Simulation summary

Crystal  Symmetry  Functional  Result
Heusler Au$_2$MnAl  -  PBE  volume of the unit cell 260.6 Å³; number of formula units Z 4
La-Mn-In compound LaMnIn$_5$  P4/mmm, tetragonal  r2SCAN  cell volume 176.7 Å³; number of atoms in the cell 7; volume per atom 25.24 Å³
LiDySe2  R-3m  r²SCAN+rVV10  volume of the conventional unit cell (hexagonal axes) 273.1 Å³; number of atoms in the cell 12; volume per atom 22.76 Å³
Zr-Ta-Pt compound ZrTaPt$_8$  Cmmm, orthorhombic  LDA  volume of the conventional unit cell 307.1 Å³; number of formula units Z 2; volume per atom 15.36 Å³
Al2O3  C2/c  r2SCAN  unit-cell volume (Z = 16) 744.0 Å³
Co-Cu compound CoCu$_5$  C2/m, monoclinic  EAM (force field)  unit-cell volume 140.5 Å³; number of atoms in the cell 12
LiAgTeBr$_6$  R3, rhombohedral  LDA  unit-cell volume (hexagonal axes) 676.4 Å³; number of atoms in the cell 27; volume per atom 25.05 Å³
vanadium iron phosphide (VFeP)  Pnma, orthorhombic  r2SCAN  conventional cell volume 135.2 Å³; number of formula units Z 4